Ba4AsNI2 (space group P2/m, no. 10) was studied in r2SCAN+rVV10, where its formation energy equals -1.5 eV/atom.